Calculated properties

At the r2SCAN meta-GGA level, MnPd12Sb3 (P4/mmm, #123) shows an energy above hull of 27 meV/atom, a cohesive energy of 4.14 eV/atom, a states at Fermi level of 0.28 per eV per atom, an unenhanced Sommerfeld coefficient of 10.7 mJ/(mol K²), a density of 11.07 g/cm³ and a formation energy with spin-orbit coupling of -0.377 eV/atom.
At the r2SCAN meta-GGA level, La6Ag2In (Immm) shows an energy above hull of 53 meV/atom, a cohesive energy of 3.77 eV/atom, a states at Fermi level of 1.24 per eV per atom, an unenhanced Sommerfeld coefficient of 26.19 mJ/(mol K²) and a density of 6.60 g/cm³.